When Y4GaN5 (Immm) is calculated with OFR2, the formation energy from the elements is -1.54 eV atom⁻¹.

We ran r²SCAN on CoPd2Au6Zn9 (P-31m) and found that its formation energy from the elements is -0.27 eV atom⁻¹.

When Mg2Ir2Be (P4/mbm) is calculated with r²SCAN, the formation energy from the elements is -0.41 eV atom⁻¹.

When CuAuSn (I4/mmm) is calculated with r2SCAN+SOC, the formation energy from the elements is -0.07 eV atom⁻¹.